Computed values

crystal	symmetry	case	method	result
MnSr2Si2O7	P-42_1m, #113	-	r2SCAN+U	orientation-averaged linear CTE (1000 K) 11.4 ppm/°C
HfW2TiO8	Imm2	on the lattice of HfZr2TiO8	HSE06 hybrid DFT	magnetization M 0.00 μB/atom
CaAgAu2	Cmcm	-	r2SCAN meta-GGA	average net Bader charge per Ca atom 1.42 e; average net Bader charge per Ag atom -0.01 e; average net Bader charge per Au atom -0.70 e
Hf2ZnSrN4	Cmcm, #63	-	r2SCAN meta-GGA	rigidity modulus 108 GPa; Young's modulus 269 GPa; Poisson's ratio ν 0.24; D_calc 9.05 g/cm³; hydrostatic bulk modulus 173 GPa; A_U 0.29
Mo2Mn2NaO10H3	C2/m, #12	-	HSE06 hybrid DFT	magnitude of the largest Mn magnetic moment within atomic spheres 4.25 μB
Zn2SeTe	Cm	neutral Se vacancy (site 1 of 3), 36-atom cell, from the pure elements	GGA-PBEsol	formation enthalpy 3.38 eV
RhFe2V	P4/mmm, #123	-	r2SCAN meta-GGA	formation energy -0.18 eV/atom
Sn3AgTi5	P6_3/mcm, #193	-	r2SCAN meta-GGA	electronic DOS at the Fermi energy 0.62 per eV per atom